Computed values

At the PET-MAD-S 1.6 (machine-learned potential) level, SnSi9Ge2 in Fmm2 shows a volume of the conventional unit cell of 1096 Å³, a number of formula units Z of 4 and a volume per atom of 22.83 Å³.